First-principles data

Compound  Space group  Functional  Temperature above which the structure is dynamically stable by SCPH with a machine-learning potential corrected to r2SCAN [K]  Lowest static phonon frequency among unit-cell-doubling modes at 300 K from SCPH using an r²SCAN-corrected interatomic potential [1/cm]  Static ω(Γ) of the lowest optical branch at T = 300 K (SCPH, ML potential corrected to r2SCAN) [1/cm]  Static frequency of the lowest zone-center optical phonon, if polar, at 300 K (SCPH, r2SCAN-corrected potential) [1/cm]  Lowest static phonon frequency in the supercell at 300 K (SCPH, r2SCAN-corrected potential) [1/cm]  Lattice vibrational entropy at T = 300 K (SCPH, ML force field corrected to r2SCAN) [J/(mol K)]
NdZnSbO  #129  self-consistent phonons (a learned potential corrected by r2SCAN, on DFT's structure as the potential relaxed it when warm)  0.0  21  54  54  21  138.8